Crystal, Functional, Result
Pd3Sn (100)/BBO (11-20) interface, r²SCAN+rVV10, shortest distance across 2.15 Å; interface dipole 2.09 eV
Pm-3m KMgF3(100) on Fd-3m C(100), r²SCAN+rVV10, shortest distance across 2.37 Å
barium indate (100)/barium stannate (100) interface, r²SCAN+rVV10, shortest distance across 1.95 Å
tin (100)/boron subphosphide (01-12) interface, r²SCAN+rVV10, shortest distance across 2.26 Å; interface dipole -0.58 eV
AgLaOS (001)/aluminum tantalate (010) interface, r²SCAN+rVV10, shortest distance across 2.26 Å
beryllium selenide (110)/bismuth metasilicate (100) interface, r²SCAN+rVV10, shortest distance across 1.53 Å
platinum (111)/AuSn (0001) interface, r²SCAN+rVV10, shortest distance across 2.51 Å
"YNi2 (110)/niobium arsenide (001) interface, fit 2", r²SCAN+rVV10, shortest distance across 2.45 Å
aluminum (111)/calcium peroxide (001) interface, r²SCAN+rVV10, shortest distance across 1.77 Å; interface dipole 0.807 eV
"disilicon dinitride oxide (100)/IGZO (11-20) interface, fit 2", r²SCAN+rVV10, shortest distance across 1.61 Å
aluminum (111)/lanthanum fluoride selenide (0001) interface, r²SCAN+rVV10, shortest distance across 2.58 Å; interface dipole -0.526 eV
molybdenum disilicide (101)/HgCdO2 (11-1) interface, r²SCAN+rVV10, shortest distance across 1.63 Å; interface dipole 0.82 eV
"ruthenium (10-11)/calcium dialuminate (110) interface, fit 2", r²SCAN+rVV10, shortest distance across 2.06 Å; interface dipole 1.19 eV
bcc tungsten (110)/germanium (110) interface, r²SCAN+rVV10, shortest distance across 2.47 Å; interface dipole 0.188 eV
indium oxide (100)/Ca4Sb2O (001) interface, r²SCAN+rVV10, shortest distance across 2.17 Å
Sr3Sn2O7 (100)/strontium bismuth tantalate (100) interface, r²SCAN+rVV10, shortest distance across 2.45 Å; interface dipole -3.53 eV
"VFeSb (110)/germanium (100) interface, fit 3", r²SCAN+rVV10, shortest distance across 2.25 Å; interface dipole -0.571 eV
aluminum arsenide (110)/bismuth phosphate (10-10) interface, r²SCAN+rVV10, shortest distance across 1.81 Å
zirconium carbide (100)/neodymium oxide (0001) interface, r²SCAN+rVV10, shortest distance across 2.19 Å; interface dipole 0.267 eV
P63/mmc Zr(0001) on Fm-3m Li2O(111), r²SCAN+rVV10, shortest distance across 2.74 Å; interface dipole 3.74 eV
nickel monoaluminide (111)/silver copper sulfide (100) interface, r²SCAN+rVV10, shortest distance across 2.20 Å; interface dipole -0.41 eV
titanium disilicide (010) [Cmcm]/SrMg2N2 (10-11) interface, r²SCAN+rVV10, shortest distance across 1.82 Å; interface dipole 2.62 eV